Calculated properties

ScBeZnMgLiSe5 (space group P1)
functional: DFT-r2SCAN
heat of formation: -1.3 eV/atom

CrAcGeO6 (space group P-31c)
functional: DFT-HSE06
computed E_gap: 2.4 eV

Ga2Ca3Sb4 (space group C2/c)
functional: DFT-PBEsol
lowest zone-center optical phonon frequency (negative if imaginary): 44.43 1/cm

orthorhombic InPO4(011) with a cubic Mo(110) overlayer
functional: r²SCAN+rVV10
remark: this method failed a lab check: work of separation
work of separation per unit area: 2.35 J m-2